Ag2CrInO4 (C2/m) was studied in TM (remark: not the ground state), where its total magnetic moment per atom equals 0.00 μ_B/atom.
Within r²SCAN+rVV10, C34H30N2NiO12 (P-1) is found to have a hole effective mass at 11° from [01−1] of 18 mₑ.
Mobile holes (h⁺) in Sb2SnTe4 (R-3m) was studied in r²SCAN + spin-orbit coupling (remark: The undoped crystal's own electrons and holes change the coefficient by 10 μV/K or more up to 10¹⁸ per cm³ at 300 K, up to 10¹⁹ at 600 K and up to 10²⁰ at 900 K, and the second set's often at heavier doping and lower temperature too. Those values hang on the gap, and on giving electrons and holes the same relaxation time. r2SCAN usually makes a gap too narrow. HSE06 gives these bands a gap of 0.12 eV), where its thermoelectric power (TEP) at 300 K with doping of 1e+19 per cubic centimetre equals 240 μV/K, its thermoelectric power (TEP) at 300 K with doping of 1e+20 per cubic centimetre equals 129 μV/K and its thermoelectric power (TEP) at 300 K with doping of 1e+21 per cubic centimetre equals 32 μV/K.
Cd3Hg2Zn3S8 (P3m1) (at 3 GPa) was studied in DFT (r2SCAN), where its cell volume per atom equals 22.3 A^3/atom.